DFT results

Crystal & Symmetry & Theory & Au 5d partial density of states at the Fermi level per eV per Au atom \\
\hline
orthorhombic Au₅Mg₃ & Cmmm & DFT-r2SCAN & 0.055 \\